DFT results

crystal  functional  remark  mean Z*_In [e]  mean Z*_O [e]  mean Z*_Sn [e]
amorphous Sn73In27 oxide  r²SCAN+rVV10  a learned potential made the glass  3.44  -2.11  4.11